{"formula": "amorphous SiO2–Y2O3 (91.9 mol% SiO2, 8.1 mol% Y2O3)", "xc": "r2SCAN+rVV10", "remark": "a learned potential made the glass", "clamped-ion relative permittivity": 2.42, "static dielectric constant": 5.84}
{"formula": "monoclinic GaAl2N3", "sg": "Cc", "case": "T = 300 K", "xc": "r²SCAN", "median mean free path of heat carriers [nm]": 410, "median group speed of heat-conducting phonon modes [km s⁻¹]": 5.5, "κ-weighted median phonon relaxation time [ps]": 69}